DFT results

Task: estimate the r²SCAN result for the 119Sn Mössbauer spectrum of AgIn6Sn (P-1, triclinic).
Answer: Sn isomer shift δ (vs. CaSnO3 or SnO2) 2.40 mm/s, tin quadrupole splitting Δ -1.01 mm/s, principal EFG component Vzz at the Sn site 12.1 ×10²¹ V/m² and Sn quadrupolar asymmetry parameter ηQ 0.28

Q: What does r²SCAN give for the 119Sn Mössbauer spectrum of MgAgSn (I4/mmm, tetragonal)?
A: The Sn isomer shift δ (vs. CaSnO3 or SnO2) is 2.51 mm/s, the tin quadrupole splitting Δ is 0.36 mm/s, the principal EFG component Vzz at the Sn site is -4.33 ×10²¹ V/m² and the Sn quadrupolar asymmetry parameter ηQ is 0.00.

Q: What does r²SCAN give for the 119Sn Mössbauer spectrum of Sr2Pd4SnSb3 (P-4m2, tetragonal)?
A: The Sn isomer shift δ (vs. CaSnO3 or SnO2) is 2.07 mm/s, the tin quadrupole splitting Δ is 1.40 mm/s, the principal EFG component Vzz at the Sn site is -16.9 ×10²¹ V/m² and the Sn quadrupolar asymmetry parameter ηQ is 0.00.

Task: estimate the r²SCAN result for the 119Sn Mössbauer spectrum of Ba4AuSn (C2/c, monoclinic).
Answer: Sn isomer shift δ (vs. CaSnO3 or SnO2) 1.98 mm/s

Q: What does r²SCAN give for the 119Sn Mössbauer spectrum of Sr2Pd4SnGe3 (P-4m2, tetragonal)?
A: The Sn isomer shift δ (vs. CaSnO3 or SnO2) is 1.91 mm/s, the tin quadrupole splitting Δ is 1.46 mm/s, the principal EFG component Vzz at the Sn site is -17.6 ×10²¹ V/m² and the Sn quadrupolar asymmetry parameter ηQ is 0.00.

Task: estimate the r2SCAN+rVV10 result for the 119Sn Mössbauer spectrum of MgSnAsP (Cc, monoclinic).
Answer: Sn isomer shift δ (vs. CaSnO3 or SnO2) 1.65 mm/s, tin quadrupole splitting Δ -0.04 mm/s, principal EFG component Vzz at the Sn site 0.46 ×10²¹ V/m² and Sn quadrupolar asymmetry parameter ηQ 0.34

Q: What does r2SCAN+rVV10 give for the 119Sn Mössbauer spectrum of Ba2GaSnN (P21/m)?
A: The Sn isomer shift δ (vs. CaSnO3 or SnO2) is 1.94 mm/s, the tin quadrupole splitting Δ is -0.79 mm/s, the principal EFG component Vzz at the Sn site is 9.48 ×10²¹ V/m² and the Sn quadrupolar asymmetry parameter ηQ is 0.09.

Task: estimate the r²SCAN result for the 119Sn Mössbauer spectrum of SrSnV2O8 (C2/c).
Answer: Sn isomer shift δ (vs. CaSnO3 or SnO2) -0.01 mm/s, tin quadrupole splitting Δ -0.29 mm/s, principal EFG component Vzz at the Sn site 3.30 ×10²¹ V/m² and Sn quadrupolar asymmetry parameter ηQ 0.64

Q: What does r²SCAN give for the 119Sn Mössbauer spectrum of Ti2Sn(PO4)3 (R-3c, rhombohedral)?
A: The Sn isomer shift δ (vs. CaSnO3 or SnO2) is 4.52 mm/s, the tin quadrupole splitting Δ is 0.76 mm/s, the principal EFG component Vzz at the Sn site is -9.13 ×10²¹ V/m² and the Sn quadrupolar asymmetry parameter ηQ is 0.00.

Task: estimate the r2SCAN+rVV10 result for the 119Sn Mössbauer spectrum of GaSnSe2 (I4/mcm, tetragonal).
Answer: Sn isomer shift δ (vs. CaSnO3 or SnO2) 3.43 mm/s, tin quadrupole splitting Δ 2.81 mm/s, principal EFG component Vzz at the Sn site -33.9 ×10²¹ V/m² and Sn quadrupolar asymmetry parameter ηQ 0.00

Task: estimate the r²SCAN result for the 119Sn Mössbauer spectrum of SrRh4Sn2 (P42/mnm, tetragonal).
Answer: Sn isomer shift δ (vs. CaSnO3 or SnO2) 1.71 mm/s, tin quadrupole splitting Δ -1.01 mm/s, principal EFG component Vzz at the Sn site 12.2 ×10²¹ V/m² and Sn quadrupolar asymmetry parameter ηQ 0.19

Task: estimate the r²SCAN result for the 119Sn Mössbauer spectrum of RbSnPO4 (P21/m, monoclinic).
Answer: Sn isomer shift δ (vs. CaSnO3 or SnO2) 2.93 mm/s, tin quadrupole splitting Δ 2.21 mm/s, principal EFG component Vzz at the Sn site -26.6 ×10²¹ V/m² and Sn quadrupolar asymmetry parameter ηQ 0.03

Q: What does r²SCAN give for the 119Sn Mössbauer spectrum of Ag2TiSnS4 (Pmn21, orthorhombic)?
A: The Sn isomer shift δ (vs. CaSnO3 or SnO2) is 3.59 mm/s, the tin quadrupole splitting Δ is 0.58 mm/s, the principal EFG component Vzz at the Sn site is -6.66 ×10²¹ V/m² and the Sn quadrupolar asymmetry parameter ηQ is 0.52.

Task: estimate the r²SCAN result for the 119Sn Mössbauer spectrum of Ba2Au4In3Sn (P-4m2, tetragonal).
Answer: Sn isomer shift δ (vs. CaSnO3 or SnO2) 2.11 mm/s, tin quadrupole splitting Δ 0.81 mm/s, principal EFG component Vzz at the Sn site -9.78 ×10²¹ V/m² and Sn quadrupolar asymmetry parameter ηQ 0.00

Q: What does r²SCAN give for the 119Sn Mössbauer spectrum of Ba3CeSn2O9 (P-3m1, trigonal)?
A: The Sn isomer shift δ (vs. CaSnO3 or SnO2) is 0.13 mm/s, the tin quadrupole splitting Δ is -0.08 mm/s, the principal EFG component Vzz at the Sn site is 0.94 ×10²¹ V/m² and the Sn quadrupolar asymmetry parameter ηQ is 0.00.

Task: estimate the r²SCAN result for the 119Sn Mössbauer spectrum of Ag2SnGeS4 (Pmn21, orthorhombic).
Answer: Sn isomer shift δ (vs. CaSnO3 or SnO2) 3.50 mm/s, tin quadrupole splitting Δ 0.91 mm/s, principal EFG component Vzz at the Sn site -10.9 ×10²¹ V/m² and Sn quadrupolar asymmetry parameter ηQ 0.00